compound	symmetry	system	method	remark	result
MnZrO3	R-3	-	GGA-PBEsol	-	wavenumber of the lowest-lying optical phonon at the Brillouin zone centre (negative if imaginary) 138.3 1/cm
orthorhombic V2CoGa	Immm	-	r²SCAN	-	shear modulus of elasticity 76.6 GPa; Young's modulus E 200 GPa; Poisson coefficient 0.31; ρ 7.50 g/cm^3; bulk modulus (K) 172 GPa; universal anisotropy index A^U 3.3
monoclinic Ca2MgRh2In3	Cm	-	r²SCAN	-	real part of the dielectric function at 633 nm -6.3; imaginary dielectric function ε2(633 nm) 13
Fm-3m CaS(100) on top of R-3m CdCl2(0001)	-	-	r2SCAN+rVV10 with HSE06 band edges	-	valence band discontinuity ΔEv (positive if higher in CaS) 3.66 eV; conduction band discontinuity ΔEc (positive if higher in CaS) 2.20 eV
defect chalcopyrite ZnGa2Se4	-	Mg_Ga, crystallographic site 2c, frac. coords. [0, 0.5, 0.25]	r2SCAN with HSE06 band edges	further charges may be stable	spectral width of the emission at T = 300 K (e⁻ capture, initial q = 0) 0.40 eV
monoclinic W5Mo7	C2/m	(100) surface, slab thickness = 13.3 Å	r2SCAN+SOC	-	work function 4.70 eV
Ni2Mn3O8	C2/m	-	r2SCAN+U	-	fraction of the positive contribution to thermal expansion canceled by modes with negative Grüneisen parameters at 300 K (r2SCAN+U) 1 %; fully quasiharmonic direction-averaged coefficient of linear thermal expansion at 300 K (r²SCAN+U) 6.6 ppm/K
LiTlHgF6	P-31c	-	r²SCAN	-	in-plane (ab) electron effective mass 0.49 m₀; c-axis electron effective mass 0.51 m₀
Zr2TaTe6	C2/m	-	r2SCAN+rVV10	-	resistivity–mean free path product along the worst axis 166 ×10⁻¹⁶ Ω m²
monoclinic Cs3ScS3	C2/m	-	r2SCAN+rVV10	-	E(VB) − E(VB−1) 0.03 eV
monoclinic CsCuAu2S2	C2/m	-	PBEsol, with the gap widened to HSE06's	-	ε∞ (scissor-corrected to the HSE06 gap) 5.1; static dielectric constant with the band gap corrected to the HSE06 value 7.5
triclinic Bi4V2O11	P-1	-	r²SCAN	-	theoretical width of the largest electronic gap close to EF 2.472 eV; theoretical occupied-unoccupied gap 2.472 eV